Computed values

* Ni₂AgCoGe₄ [No. 6]: MACE-MPA-0 (machine-learned potential) conventional cell volume 118.5 Å³, number of formula units Z 1, volume per atom 14.81 Å³
* WFeBa₂O₆ [No. 139]: PBE+U unit cell volume (20 atoms) 282.4 Å³
* ZnAl₂Fe₉ [No. 164]: r2SCAN+rVV10 unit cell volume (Z = 1) 143.6 Å³
* AgCu₂Ir₃Sc₆ [No. 71]: GGA-PBEsol unit cell volume (24 atoms) 401.8 Å³, volume per atom 16.74 Å³
* HfZrO4 [P21/m]: CHGNet 0.3.0+D3(BJ) (machine-learned potential) unit cell volume (12 atoms) 135.3 Å³, volume per atom 11.27 Å³
* VO₃ [No. 182]: LDA+U (remark: doubtful) unit cell volume 89.15 Å³, number of formula units Z 2, volume per atom 11.14 Å³
* Ru₄TiGe₃ [No. 139]: BEEF-vdW cell volume 225.8 Å³, number of atoms in the cell 16, volume per atom 14.11 Å³
* chalcopyrite FeCuS₂: vdW-DF3-opt2 unit cell volume 279.8 Å³, number of atoms in the cell 16
* NaLi3HfS4 [P-43m]: AM05 volume of the conventional unit cell (Z = 1) 221.4 Å³
* Tl2WO4 [C2]: GGA-PBE cell volume V (Z = 4) 605.6 Å³, volume per atom 21.63 Å³
* 4H-Ge: CHGNet 0.3.0 (machine-learned potential) cell volume V (8 atoms) 190.9 Å³
* NiCoSi₂ [No. 4]: LDA conventional cell volume (8 atoms) 83.99 Å³
* MgScPt6 [P4/mmm]: GGA-PBEsol volume of the unit cell 121.4 Å³, number of atoms in the cell 8, volume per atom 15.18 Å³
* HfNp₃Rb₄S₈ [No. 166]: r2SCAN+rVV10 unit cell volume (hexagonal axes) 1297 Å³, number of atoms in the cell 48, volume per atom 27.03 Å³
* Ba₄SbCl₅ [No. 71]: r2SCAN+rVV10 conventional cell volume 749.2 Å³, number of atoms in the cell 20
* PdCa₈ [No. 225]: HISS cell volume V 1484 Å³, number of atoms in the cell 36
* In3P2SBr [Pmn21]: r2SCAN+rVV10 unit cell volume (Z = 2) 384.2 Å³
* Ca₃CSe [No. 8]: r²SCAN volume of the unit cell (30 atoms) 807.3 Å³, volume per atom 26.91 Å³
* GaInNa₂H₄ [No. 38]: r²SCAN volume of the unit cell (16 atoms) 258.2 Å³
* chalcopyrite AlAgTe₂: B3LYP cell volume 518.7 Å³, number of atoms in the cell 16, volume per atom 32.42 Å³
* Pu₂RbBr₇ [No. 65]: r2SCAN+rVV10 unit cell volume (Z = 2) 755.2 Å³
* rosenhahnite (Ca₃Si₃O₁₀H₂): r²SCAN cell volume V 419.0 Å³, number of atoms in the cell 36
* BAl₃P₄ [No. 38]: GGA-PBEsol cell volume V (Z = 2) 289.7 Å³, volume per atom 18.11 Å³
* HfCuO₃ [No. 194]: r2SCAN+U volume of the conventional unit cell 111.0 Å³, number of atoms in the cell 10